Calculations on Pd16S7 in I-43m with isotropic Eliashberg theory in r2SCAN yield a superconducting temperature by isotropic Eliashberg theory in r2SCAN of 1.5 K. In the lab, it shows a superconducting temperature of 1.63 K (cubic, nominal Pd2.2S).